First-principles data

With r2SCAN meta-GGA, we obtain for tetragonal Sc₅Ni₂RhIn₂ (P4/mbm) an energy above the convex hull of 73 meV/atom, an E_coh of 4.54 eV atom⁻¹, a D(EF) of 0.63 per eV per atom, a bare Sommerfeld coefficient of 14.9 mJ/(mol K²) and a density of 5.90 g/cm3.

Calculations on orthorhombic BaAg₂In₅ (Immm) with r2SCAN meta-GGA yield an energy above the convex hull of 30 meV/atom, an E_coh of 2.78 eV atom⁻¹, a D(EF) of 0.33 per eV per atom, a bare Sommerfeld coefficient of 6.16 mJ/(mol K²) and a density of 7.41 g/cm3.

With PBEsol+DMFT, we obtain for orthorhombic TiV₂Co₆Sn₃ (Immm) (at 8 GPa) a Sommerfeld parameter γ of 111.64 mJ/(mol K²).

With r²SCAN+rVV10, we obtain for tetragonal indium monotelluride (InTe) (I4/mcm) an energy above the convex hull of 67 meV/atom, an E_coh of 2.95 eV atom⁻¹, a D(EF) of 0.02 per eV per atom, a bare Sommerfeld coefficient of 0.12 mJ/(mol K²), a density of 6.28 g/cm3 and a spin-orbit-corrected formation energy per atom of -0.364 eV atom⁻¹. When it is measured, the density is 6.29 g/cm³ (tetragonal) and the formation enthalpy is -17.2 kcal/mol (298 K).

Calculations on η-Cu2In (P63/mmc) with r2SCAN meta-GGA yield an energy above the convex hull of 104 meV/atom, an E_coh of 3.33 eV atom⁻¹, a D(EF) of 0.18 per eV per atom, a bare Sommerfeld coefficient of 1.26 mJ/(mol K²) and a density of 9.00 g/cm3.

With r²SCAN+U, we obtain for orthorhombic Sr₂CoInO₅ (Cmc2₁) a vibrational contribution to the entropy at 50 K of 16.2 J/(mol K), a vibrational contribution to the entropy at 100 K of 56.7 J/(mol K), a vibrational contribution to the entropy at 200 K of 142.2 J/(mol K), a vibrational contribution to the entropy at 298 K of 211.5 J/(mol K), a vibrational contribution to the entropy at 600 K of 353.7 J/(mol K) and a vibrational contribution to the entropy at 1000 K of 464.4 J/(mol K).

Calculations on tetragonal Hf₃TiCN₂ (I4mm) with PBEsol+DMFT yield a Sommerfeld parameter γ of 10.129 mJ/(mol K²).

Calculations on CrB-type manganese monoboride (MnB) ((001) in-plane biaxial strain of +3%, no out-of-plane cell relaxation) with PBEsol+DMFT yield a Sommerfeld parameter γ of 25.08 mJ/(mol K²). In experiments on unstrained MnB (Pnma), the Sommerfeld coefficient is 5.48 mJ/(mol K²).

Calculations on rhombohedral Hf₂RhAl₃ (R-3m) with PBEsol+DMFT yield a Sommerfeld parameter γ of 11.694 mJ/(mol K²).

With PBEsol+DMFT, we obtain for tetragonal PtPdGe (P4/nmm) a Sommerfeld parameter γ of 1.230 mJ/(mol K²).

With r²SCAN+rVV10, we obtain for BaSr3Ni2 (C2/m) an energy above the convex hull of 51 meV/atom, an E_coh of 2.95 eV atom⁻¹, a D(EF) of 0.73 per eV per atom, a bare Sommerfeld coefficient of 10.38 mJ/(mol K²) and a density of 3.75 g/cm3.

With r2SCAN meta-GGA, we obtain for monoclinic CsPt₂B₂ (C2/m) an energy above the convex hull of 0.0 meV/atom, an E_coh of 5.31 eV atom⁻¹, a D(EF) of 0.19 per eV per atom, a bare Sommerfeld coefficient of 2.25 mJ/(mol K²), a density of 8.07 g/cm3 and a spin-orbit-corrected formation energy per atom of -0.415 eV atom⁻¹.

Calculations on monoclinic Hf₂TiPd₂Cu₂As₄ (Pm) with r2SCAN meta-GGA yield an energy above the convex hull of 68 meV/atom, an E_coh of 4.74 eV atom⁻¹, a D(EF) of 0.38 per eV per atom, a bare Sommerfeld coefficient of 9.8 mJ/(mol K²), a density of 9.29 g/cm3 and a spin-orbit-corrected formation energy per atom of -0.662 eV atom⁻¹.

With r2SCAN meta-GGA, we obtain for orthorhombic Nb₂RhIr₅ (Pbam) an energy above the convex hull of 6 meV/atom, an E_coh of 7.40 eV atom⁻¹, a D(EF) of 0.33 per eV per atom, a bare Sommerfeld coefficient of 6.16 mJ/(mol K²), a density of 17.58 g/cm3 and a spin-orbit-corrected formation energy per atom of -0.658 eV atom⁻¹.

Calculations on rhombohedral Y₈CN₃ (R-3m) with r²SCAN+rVV10 yield an energy above the convex hull of 52 meV/atom, an E_coh of 5.81 eV atom⁻¹, a D(EF) of 0.51 per eV per atom, a bare Sommerfeld coefficient of 14.5 mJ/(mol K²) and a density of 4.95 g/cm3.

Calculations on tetragonal ordered VMn₂Ge₀.₅Si₀.₅ (P4/mmm) with r2SCAN meta-GGA yield an energy above the convex hull of 30 meV/atom, an E_coh of 4.15 eV atom⁻¹, a D(EF) of 0.33 per eV per atom, a bare Sommerfeld coefficient of 3.16 mJ/(mol K²) and a density of 6.51 g/cm3.